tetragonal Cu$_2$HgSe$_4$Sn (I$\bar{4}$) was studied in GAM, where its volume of the unit cell (16 atoms) equals 438.6 Å³ and its volume per atom equals 27.41 Å³.
monoclinic AuGa$_3$Y$_4$ (Cm) was studied in GGA-PBEsol, where its volume of the unit cell equals 370.8 Å³, its number of atoms in the cell equals 16 and its volume per atom equals 23.18 Å³.